DFT results

HgTl<sub>2</sub>S<sub>4</sub> (space group I-4, #82), wavelength: 940, thickness: 800, diameter: 10, bias: 2.8, gap: HSE06, bands: hse06 | a photodiode's simulation (drift-diffusion, with HSE06's gap and carriers and r2SCAN+rVV10's spectrum) | PD bandwidth: 17.35 GHz | quantum efficiency at a wavelength of 940 nm: 90 % | bandwidth-efficiency product: 15.66 GHz | saturation photocurrent density: 7600.4 A/cm²
La2Zn7Ga (space group P-4m2) | r2SCAN | g(E<sub>F</sub>): 0.53 per eV per atom
strontium aluminate (space group Pnma, #62) | PBEsol | static relative permittivity: 12.6
palladium sulfate (space group C2/c, #15), Pd<sub>i</sub> center, defect formation energy minimized over growth conditions | r2SCAN with HSE06 band edges | charge-state +1 formation energy (E<sub>F</sub> at the VB maximum): 0.26 eV | charge-state 0 formation energy (E<sub>F</sub> at the VB maximum): 2.10 eV | charge-state -1 formation energy (E<sub>F</sub> at the VB maximum): 4.42 eV
HfS<sub>2</sub>(0001) (P-3m1) on a ThSiO<sub>4</sub>(100) (I4<sub>1</sub>/amd) substrate | r2SCAN+rVV10 | work of separation: 0.412 J/m2 | minimum interfacial distance: 2.91 angstrom | interface dipole: -0.287 eV
anatase (titanium dioxide) | r2SCAN | static relative permittivity: 47.0; vs expt.: static permittivity 31 (anatase, average over directions)
beta-lead fluoride, (110)-oriented surface, outermost layer PbF<sub>2</sub>, subsurface PbF<sub>2</sub>, from the bulk band edges | r2SCAN | surface electron affinity: 1.58 eV
V<sub>2</sub>Bi<sub>4</sub>O<sub>11</sub> (space group Cm, #8), self-trapped hole | r2SCAN (remark: The perfect crystal gains by a distortion that a defect or a carrier set off in another calculation, so it is probably unstable at 0 K, and these numbers are for the undistorted form) | self-trapping energy: 0.38 eV | level position above the VBM: 1.71 eV | energy cost of the lattice distortion: 1.31 eV
InZnSr (space group Pnma, #62) | r2SCAN | Zn NQCC (absolute value): 9.31 MHz | highest-frequency Zn NQR line: 2.77 MHz | EFG tensor eigenvalue V<sub>zz</sub> for In: 9.05 ×10²¹ V/m² | (V<sub>xx</sub> − V<sub>yy</sub>)/V<sub>zz</sub> at the In site: 0.04 | In NQCC (absolute value): 169 MHz | highest-frequency In NQR line: 28.1 MHz
NiPdV2O8 (space group P-3m1), at 600 K | r2SCAN+U | grain-interior phonon thermal conductivity parallel to a at 100 nm grain size: 4.1 W/mK | κ<sub>L</sub> along b in a single 100 nm grain: 4.1 W/mK | κ<sub>L</sub> ∥ c (within one 100 nm grain): 4.0 W/mK
C<sub>7</sub>H<sub>6</sub>CuIN<sub>4</sub> (space group C2, #5) | r2SCAN+rVV10 | mean Bader charge on copper atoms: 0.58 e | mean Bader charge on carbon atoms: 0.51 e | mean Bader charge on nitrogen atoms: -1.08 e | mean Bader charge on hydrogen atoms: 0.12 e | mean Bader charge on iodine atoms: -0.56 e
Co<sub>6</sub>ZrGe<sub>6</sub> (space group P6/mmm, #191) | r2SCAN | Zr 4d PDOS per atom integrated over occupied states: 3.3 | DOS-weighted average of E − E<sub>F</sub> over occupied Zr 4d states: -3.10 eV | Co 3d PDOS per atom integrated over occupied states: 8.0 | DOS-weighted average of E − E<sub>F</sub> over occupied Co 3d states: -1.86 eV | Ge 4s PDOS per atom integrated over occupied states: 1.4 | DOS-weighted average of E − E<sub>F</sub> over occupied Ge 4s states: -9.37 eV
delta′-strontium metasilicate | r2SCAN + spin-orbit coupling | hole-band spin splitting: 0.00 meV | valence-band linear Rashba/Dresselhaus spin-splitting coefficient: 0.00 eV Å | spin splitting of the conduction band: 0.00 meV | SOC-induced spin-splitting parameter α (conduction band): 0.00 eV Å
Hf2AlSi2 (space group Immm) | r2SCAN | elastic tensor component C<sub>44</sub>: 94.4 GPa | elastic tensor component C<sub>55</sub>: 125 GPa | elastic tensor component C<sub>66</sub>: 93.1 GPa
W<sub>2</sub>GdFrO<sub>8</sub> (space group C2/c, #15) | r2SCAN+U | Gd-projected spin moment magnitude from a calculation with spin-orbit coupling: 6.85 μ_B
RuLa<sub>2</sub>PN (space group P4/nmm, #129) | r2SCAN | ε<sub>2</sub>^inter(3 eV): 8.2 | ε<sub>2</sub>^inter(5 eV): 10